{"formula": "Ca₃Zn₄Sn₄", "sg": "Immm, #71", "xc": "r2SCAN", "Ca 3d contribution to N(EF) in states per eV per Ca atom": 0.15, "Zn 3d contribution to N(EF) in states per eV per Zn atom": 0.005, "Sn 5s contribution to N(EF) in states per eV per Sn atom": 0.016, "Sn 5p contribution to N(EF) in states per eV per Sn atom": 0.20}
{"formula": "SrPtGaGe₂", "sg": "I-4m2, #119", "xc": "r2SCAN", "Sr 4d contribution to N(EF) in states per eV per Sr atom": 0.22, "Pt 5d contribution to N(EF) in states per eV per Pt atom": 0.23, "Ga 4s contribution to N(EF) in states per eV per Ga atom": 0.065, "Ga 4p contribution to N(EF) in states per eV per Ga atom": 0.093, "Ge 4s contribution to N(EF) in states per eV per Ge atom": 0.037, "Ge 4p contribution to N(EF) in states per eV per Ge atom": 0.22}
{"formula": "LaZn₂InAl", "sg": "I-4m2, #119", "xc": "r2SCAN", "La 5d contribution to N(EF) in states per eV per La atom": 0.62, "La 4f contribution to N(EF) in states per eV per La atom": 0.073, "Zn 3d contribution to N(EF) in states per eV per Zn atom": 0.009, "In 5s contribution to N(EF) in states per eV per In atom": 0.022, "In 5p contribution to N(EF) in states per eV per In atom": 0.22, "Al 3p contribution to N(EF) in states per eV per Al atom": 0.22}
{"formula": "ZnIn₂Sn", "sg": "P4/mmm, #123", "xc": "r2SCAN", "Zn 3d contribution to N(EF) in states per eV per Zn atom": 0.008, "In 5s contribution to N(EF) in states per eV per In atom": 0.14, "In 5p contribution to N(EF) in states per eV per In atom": 0.32, "Sn 5s contribution to N(EF) in states per eV per Sn atom": 0.10, "Sn 5p contribution to N(EF) in states per eV per Sn atom": 0.48}